First-principles data

r²SCAN + SOC predicts that holes in Ca2ZrTiO6 in P21/c has a Seebeck coefficient S at T = 600 K and doping concentration 1e+18 cm⁻³ of 868 uV/K, a Seebeck coefficient S at T = 600 K and doping concentration 1e+19 cm⁻³ of 670 uV/K, a Seebeck coefficient S at T = 600 K and doping concentration 1e+20 cm⁻³ of 472 uV/K and a Seebeck coefficient S at T = 600 K and doping concentration 1e+21 cm⁻³ of 280 uV/K.

r²SCAN + SOC predicts that holes in Mg3ZnS4 in P-43m has a Seebeck coefficient S at T = 600 K and doping concentration 1e+18 cm⁻³ of 769 uV/K, a Seebeck coefficient S at T = 600 K and doping concentration 1e+19 cm⁻³ of 570 uV/K, a Seebeck coefficient S at T = 600 K and doping concentration 1e+20 cm⁻³ of 374 uV/K and a Seebeck coefficient S at T = 600 K and doping concentration 1e+21 cm⁻³ of 187 uV/K.

r²SCAN + SOC predicts that hole transport in δ-yttrium sulfide has a Seebeck coefficient S at T = 600 K and doping concentration 1e+18 cm⁻³ of 586 uV/K, a Seebeck coefficient S at T = 600 K and doping concentration 1e+19 cm⁻³ of 388 uV/K, a Seebeck coefficient S at T = 600 K and doping concentration 1e+20 cm⁻³ of 199 uV/K and a Seebeck coefficient S at T = 600 K and doping concentration 1e+21 cm⁻³ of 71 uV/K.

HSE06 + SOC gives holes in CoAsS in Pmn21 a Seebeck coefficient S at T = 600 K and doping concentration 1e+18 cm⁻³ of 528 uV/K, a Seebeck coefficient S at T = 600 K and doping concentration 1e+19 cm⁻³ of 332 uV/K, a Seebeck coefficient S at T = 600 K and doping concentration 1e+20 cm⁻³ of 153 uV/K and a Seebeck coefficient S at T = 600 K and doping concentration 1e+21 cm⁻³ of 37 uV/K.

HSE06 + SOC gives electrons in the conduction band of LaCuMg₂S₄ in Cmcm a Seebeck coefficient S at T = 600 K and doping concentration 1e+18 cm⁻³ of -481 uV/K, a Seebeck coefficient S at T = 600 K and doping concentration 1e+19 cm⁻³ of -286 uV/K and a Seebeck coefficient S at T = 600 K and doping concentration 1e+20 cm⁻³ of -120 uV/K.

HSE06 + SOC gives electrons in the conduction band of ZnSnAsP in I2₁2₁2₁ a Seebeck coefficient S at T = 600 K and doping concentration 1e+18 cm⁻³ of -276 uV/K, a Seebeck coefficient S at T = 600 K and doping concentration 1e+19 cm⁻³ of -128 uV/K and a Seebeck coefficient S at T = 600 K and doping concentration 1e+20 cm⁻³ of -130 uV/K.

r²SCAN + SOC gives electrons in the conduction band of calcium hafnate in R3̄c a Seebeck coefficient S at T = 600 K and doping concentration 1e+18 cm⁻³ of -560 uV/K, a Seebeck coefficient S at T = 600 K and doping concentration 1e+19 cm⁻³ of -365 uV/K, a Seebeck coefficient S at T = 600 K and doping concentration 1e+20 cm⁻³ of -192 uV/K and a Seebeck coefficient S at T = 600 K and doping concentration 1e+21 cm⁻³ of -95 uV/K.

HSE06 + SOC predicts that electrons in the conduction band of monoclinic LiYO₂ has a Seebeck coefficient S at T = 600 K and doping concentration 1e+18 cm⁻³ of -492 uV/K, a Seebeck coefficient S at T = 600 K and doping concentration 1e+19 cm⁻³ of -297 uV/K and a Seebeck coefficient S at T = 600 K and doping concentration 1e+20 cm⁻³ of -123 uV/K.